First-principles data

1. YPd$_5$Al$_2$ in I4/mmm, tetragonal: LDA density of states within about 0.2 eV of the Fermi energy 0.271 states/eV per atom
2. NbMo$_2$C in Cmcm, orthorhombic, on the lattice of NbV2C: HSE12s density of states within about 0.2 eV of the Fermi energy 0.435 states/eV per atom
3. WPt7 in Fm-3m: PBEsol (remark: doubtful) density of states within about 0.2 eV of the Fermi energy 1.333 states/eV per atom
4. NbCr$_2$InB$_4$ in Pmmm, orthorhombic, on the lattice of VCr2InB4: vdW-DF2 density of states within about 0.2 eV of the Fermi energy 0.462 states/eV per atom